Calculated properties

r²SCAN gives Ni3O4 (Cmmm) (+1.5% biaxial strain in the (001) plane) a DOS within ~0.2 eV of EF of 0.751 states/eV per atom, a strain energy of 2.819 meV/atom and an avg. in-plane stress (+ = tension) of 3.572 GPa.
r²SCAN gives Ba2BiNbO6 (R-3, No. 148) a number of electrons in occupied 5p states per Ba atom of 5.9, a band center ε_5p − E_VBM of occupied Ba states of -11.98 eV, a number of electrons in occupied 6s states per Bi atom of 1.7, a band center ε_6s − E_VBM of occupied Bi states of -8.50 eV, a number of electrons in occupied 6p states per Bi atom of 1.3 and a band center ε_6p − E_VBM of occupied Bi states of -4.76 eV.
r²SCAN gives CaZnGa (P-6m2, No. 187) an electric field gradient Vzz at Ca of 0.10 ×10²¹ V/m², a Ca-site field-gradient asymmetry parameter of 0.00, a magnitude of e²qQ/h at the Ca site of 0.094 MHz, a maximum calcium nuclear quadrupole resonance (NQR) frequency of 0.020 MHz, an electric field gradient Vzz at Zn of 9.55 ×10²¹ V/m² and a Zn-site field-gradient asymmetry parameter of 0.00.
r2SCAN+rVV10 gives Sr2ScInTe5 (Cmc2_1, No. 36) a bulk modulus K of 36 GPa.